{"formula": "SrPbAlNbO6", "sg": "F-43m", "xc": "MACE-MPA-0 (machine-learned potential)", "volume of the conventional unit cell [Å³]": 497.2, "number of atoms in the cell": 40}
{"formula": "SnGe3", "sg": "P-4m2", "xc": "GFN1-xTB (tight binding)", "volume of the conventional unit cell [Å³]": 104.3, "number of atoms in the cell": 4, "volume per atom [Å³]": 26.07}
{"formula": "rubidium copper oxide (RbCuO)", "sg": "I4/mmm", "xc": "DFT-r2SCAN", "volume of the conventional unit cell (24 atoms) [Å³]": 523.0, "volume per atom [Å³]": 21.79}
{"formula": "zirconium tin silicide (Zr5Sn3Si)", "sg": "P6_3/mcm", "xc": "r2SCAN+rVV10", "volume of the conventional unit cell (Z = 2) [Å³]": 379.4}
{"formula": "Cs2TiO2F2", "sg": "Imm2", "xc": "r2SCAN+rVV10", "volume of the conventional unit cell (Z = 2) [Å³]": 259.1, "volume per atom [Å³]": 18.51}
{"formula": "hafnium silicate", "sg": "Cmmm", "xc": "DFT (LDA)", "volume of the conventional unit cell [Å³]": 117.2, "number of atoms in the cell": 12}
{"formula": "NbW2Mo3", "sg": "C2/m", "xc": "DFT-PBEsol", "volume of the conventional unit cell [Å³]": 189.3, "number of formula units Z": 2, "volume per atom [Å³]": 15.78}
{"formula": "titanium niobium silicide (TiNbSi)", "sg": "Fmmm", "xc": "DFT-r2SCAN", "volume of the conventional unit cell (24 atoms) [Å³]": 381.1, "volume per atom [Å³]": 15.88}